formula, symmetry, system, functional, remark, result
orthorhombic BeSiN₂, #33, -, derived from diffusion Monte Carlo on cohesion (with LDA's fixed nodes) and from the RPA on formation and cohesion (on r2SCAN's orbitals), -, cohesive-energy deficit in the random-phase approximation (RPA) 0.20 eV per atom
Y₂ZrAs₃, #139, -, r²SCAN, "metallic, and in good metals electrons carry most of the heat", bulk modulus divided by modulus of rigidity 1.48; longitudinal elastic wave velocity (v_l) 5.50 km/s; sound velocity v_T (shear mode) 3.28 km/s; Debye velocity 3.63 km/s; T_Debye 380 K; minimum lattice contribution to the thermal conductivity 0.83 W m⁻¹ K⁻¹
La₂Sc₂Bi₂P, #139, -, r2SCAN+rVV10, -, calculated E_g^SOC 0.00 eV
Zn₃CdSSe₂Te, #6, -, GGA-PBEsol, -, mean atomic volume 24 Å^3/atom
matlockite-type PrOCl, -, -, r²SCAN, -, averaged Pr self-IFC 201 N/m; averaged O self-IFC 168 N/m; averaged Cl self-IFC 57 N/m
SnNb(PO₄)₂, #12, -, r²SCAN, -, mean atomic volume 14 Å^3/atom
PtSi on BP(110), -, -, r2SCAN with HSE06 band edges, this method failed a lab check: a barrier's change between two contacts on one III–V crystal; this method failed a lab check: a barrier's change between two nitrides or other such compounds on Si or Ge, Schottky barrier height for electrons 1.44 eV; Schottky barrier height for holes 0.507 eV
Li₁₆Ta₂ON₈, #148, -, r²SCAN, -, energy above the hull (EAH) 0.0 meV per atom; cohesive energy 4.11 eV per atom; mass density 3.87 g cm⁻³; SOC-corrected formation energy -1.057 eV per atom
CaLaIrGe₂, #12, -, r²SCAN, -, "ħω_p 3.03 eV; Fermi velocity v_F (rms) 4.14 ×10⁵ m/s; resistivity–mean free path product (ρλ) 24.8 ×10⁻¹⁶ Ω m²; ω_p,min 1.65 eV; largest principal plasma frequency 4.10 eV; electrical resistivity times electron mean free path (ρ·λ) for transport along the best axis 14.9 ×10⁻¹⁶ Ω m²"
Mg(NO3)2·6H2O, P21/c, -, r2SCAN+rVV10, -, pressure derivative of the band gap 12.6 meV/GPa; calculated band gap volume deformation potential -0.27 eV; calculated hydrostatic deformation potential of the lowest direct gap (dE/d ln V) -0.57 eV; bulk modulus (K) 21.8 GPa
Cs2KAcBr6, P21/c, -, r2SCAN+rVV10, -, energy above the hull (EAH) 45 meV per atom; cohesive energy 3.68 eV per atom; mass density 4.00 g cm⁻³; SOC-corrected formation energy -2.151 eV per atom
Ca2Cr2O7, P-1, -, r2SCAN+U, -, Curie point T_c 18 K; T_ord (mean field) 89 K; paramagnetic Curie–Weiss temperature 83 K; total magnon bandwidth W_mag 98 meV; spin-wave stiffness 20 meV Å²; exchange constant A 0.12 pJ/m
tetragonal AlInP₂ (112) [zincblende (110)] contacted by cubic ThTe (110), -, -, r2SCAN+rVV10 with HSE06 band edges, this method failed a lab check: a barrier's change between two metals on one substrate, Schottky barrier height for electrons 0.19 eV; Schottky barrier height for holes 2.00 eV
SbS, #164, -, HSE, -, calculated E_g^SOC 0.00 eV
Li₂CN₂, #139, point defect S_N, r2SCAN with HSE06 band edges, -, (0/+) donor level above the valence band 2.79 eV; (0/+) donor level below the conduction band 2.10 eV; (-/0) acceptor level above the valence band 3.10 eV; (-/0) acceptor level below the conduction band 1.80 eV
Na5Al3F14, P4/mnc, -, r2SCAN shifted to the HSE06 gap, -, "E_onset (direct absorption, α = 1/μm) 9.62 eV; calculated offset of the absorption onset above the band gap 0.44 eV; E_onset (direct absorption, α = 10/μm) 10.16 eV; α_dir(589 nm) 0.00 per μm; ideal solar conversion efficiency of a 0.5 micron thick PV cell without phonon-assisted absorption 0.0 %"